Compound & Symmetry & Method & Volume per atom [Å3/atom] \\
\hline
Sc4NiZn3 & P4/mmm & r2SCAN meta-GGA & 17.7 \\
Ta3NbO6 & P-1 & HSE06 hybrid DFT & 13.6 \\
Ga5N3P2 & R3m & HSE06 hybrid DFT & 14.7 \\
Ga3O3N & Imm2, orthorhombic & r2SCAN+rVV10 & 10.2 \\